First-principles data

| Crystal | Symmetry | Theory | Result |
|---|---|---|---|
| Ru5Mo3 | R32 | AM05 | cell volume V (hexagonal axes) 344.6 Å³; number of formula units Z 3 |
| CsTh2Co2Ni4Si4As2 | I4/mmm | r2SCAN | cell volume V (Z = 2) 546.0 Å³ |
| SrZn₂AlSi | Imm2 | PBEsol | cell volume V 190.4 Å³; number of atoms in the cell 10 |
| Nb₃Re₃Si₂P | P-62m | PBE | cell volume V 135.1 Å³; number of atoms in the cell 9 |
| YFe2GeP | I4mm | r2SCAN | cell volume V 146.8 Å³; number of formula units Z 2; volume per atom 14.68 Å³ |
| Hg3Mg2Se5 | R3m | SevenNet-0 (machine-learned potential) | cell volume V (hexagonal axes) 878.0 Å³; number of atoms in the cell 30 |
| layered perovskite Sr₂RuO₄ | - | MACE-MPA-0 (machine-learned potential) | cell volume V 196.8 Å³; number of atoms in the cell 14 |
| HfC12 | Fm-3m | PET-OMAD-S (machine-learned potential) | cell volume V (52 atoms) 350.1 Å³; volume per atom 6.732 Å³ |
| CaPbTe₂ | R-3m | LDA | cell volume V (hexagonal axes) 377.2 Å³; number of formula units Z 3 |
| InAlO₃ | Imma | SevenNet-0 (machine-learned potential) | cell volume V 206.6 Å³; number of atoms in the cell 20 |
| Sr2PbTiO6 | P4/mmm | PBEsol | cell volume V 134.4 Å³; number of formula units Z 1; volume per atom 13.44 Å³ |
| PdMo₂O₇ | P1 | HSE06 | cell volume V 231.5 Å³; number of atoms in the cell 10 |
| CaCuP₄O₁₂ | C2/c | r²SCAN+U | cell volume V 913.7 Å³; number of atoms in the cell 72 |
| Y₂HfGeO₇ | Cm | PBEsol | cell volume V 329.7 Å³; number of formula units Z 2 |
| α-Na₂IrO₃ | - | SCAN | cell volume V (Z = 4) 267.1 Å³ |
| SrCaZrTiO₆ | P4/n | PBE | cell volume V 255.9 Å³; number of atoms in the cell 20 |
| ScCoPdIn | P4/nmm | r2SCAN | cell volume V (Z = 2) 131.4 Å³ |
| RbKO | F-43m | PET-OMat-S (machine-learned potential) | cell volume V 298.9 Å³; number of atoms in the cell 12; volume per atom 24.91 Å³ |
| Se | C2/m | rVV10 | cell volume V (16 atoms) 469.1 Å³ |
| Ti2RhPdGa2 | P-6m2 | SCAN | cell volume V 87.12 Å³; number of formula units Z 1 |
| Hf₃Pd₁₂Bi | P4/mmm | r2SCAN | cell volume V 258.6 Å³; number of atoms in the cell 16 |
| W₁₉S₃₆ | R3 | r²SCAN+rVV10 | cell volume V (hexagonal axes) 3044 Å³; number of formula units Z 3 |
| CsTlCu₂Cl₄ | I222 | r2SCAN | cell volume V (16 atoms) 490.6 Å³ |
| RhAuSb4 | P21/c | r2SCAN | cell volume V (Z = 2) 281.3 Å³ |